First-principles data

WC run on In5As4Sb [I-4], +3.6% shear strain between [001] and [110] finished: strain energy = 3.838 meV per atom, shearing stress = 1.161 GPa
PET-OMAD-S (machine-learned potential) run on zinc-blende BP [F-43m], -3.6% uniaxial strain along [001], other dimensions held finished: strain energy = 14.21 meV per atom, longitudinal stress in uniaxial tension (+) or compression (−) = -11.08 GPa